Simulation summary

formula & space group & functional & result \\
\hline
Zr$_{3}$PdAl$_{3}$Si$_{2}$ (zirconium palladium aluminum silicide) & P$\bar{6}$2m & DFT-r2SCAN & stiffness matrix element C$_{11}$ 199 GPa; stiffness matrix element C$_{12}$ 106 GPa; stiffness matrix element C$_{13}$ 110 GPa; stiffness matrix element C$_{33}$ 216 GPa; stiffness matrix element C$_{44}$ 98.5 GPa \\
Ti$_{2}$FeIr$_{2}$AuAl$_{2}$ & P$\bar{4}$m2 & DFT-r2SCAN & stiffness matrix element C$_{11}$ 299 GPa; stiffness matrix element C$_{12}$ 102 GPa; stiffness matrix element C$_{13}$ 180 GPa; stiffness matrix element C$_{33}$ 236 GPa; stiffness matrix element C$_{44}$ 111 GPa; stiffness matrix element C$_{66}$ 29.5 GPa \\